Zn₇NiCa₂ (space group C222), Au incorporated on the Zn sublattice (site 2 of 5), 1 in every 21 substituted | DFT-PBEsol (remark: doubtful) | DOS near EF (about ±0.4 eV): 0.462 states/eV per atom
La2PdPt3Al2 (space group P3m1) | DFT (r2SCAN) | principal component of the electric field gradient at the palladium site: 6.94 ×10²¹ V/m² | electric field gradient asymmetry η at the palladium nucleus: 0.00 | absolute value of eQV_zz/h at the palladium nucleus: 111 MHz | highest Pd NQR frequency: 33.2 MHz
Ga₃In₃PSb₅ (space group Cm), Hg incorporated on the In sublattice (next to 1 P and 3 Sb), 1 in every 9 substituted | DFT (r2SCAN) | calculated HOMO-LUMO energy gap ΔEHL: 0.000 eV
Ga₂Sc₃Y (space group Immm) | DFT (r2SCAN) | Y 4d PDOS at EF (states/eV/Y atom): 0.51 | Sc 3d PDOS at EF (states/eV/Sc atom): 0.69 | Ga 4s PDOS at EF (states/eV/Ga atom): 0.009 | Ga 4p PDOS at EF (states/eV/Ga atom): 0.16